Computed values

With r2SCAN+U, we obtain for copper oxide (CuO) (space group Pm-3m) a magnetic moment per formula unit of 0.00 μB.